Simulation summary

Formula  Space group  Functional  Remark  Bulk-to-shear modulus ratio  Longitudinal sound velocity vL [km s⁻¹]  Shear wave velocity [km s⁻¹]  Debye velocity [km s⁻¹]  Debye temperature θD [K]  Minimal lattice thermal conductivity (k_min) [W/(m K)]
hexagonal Ga3Rh2NiSc3  No. 189  r2SCAN meta-GGA  metallic, and in good metals electrons carry most of the heat  4.08  4.97  2.14  2.41  284  0.80